compound	space group	method	share of polar phonons in the pure crystal's scattering of electrons at 300 K [%]	ratio of the best axis's peak power factor with electrons at 300 K by AMSET to the worst axis's at that doping	peak power factor with electrons at 300 K by AMSET along the best axis [μW/(cm K²)]	conductivity with 10¹⁹ electrons per cm³ at 300 K by AMSET [S/cm]	mobility with 10¹⁹ electrons per cm³ at 300 K by AMSET [cm²/(V s)]
Bi2In4S9	#165	AMSET without the carriers' screening of phonons (r²SCAN's bands fitted to HSE06's, with spin-orbit coupling)	99	1.0	3.4	101	63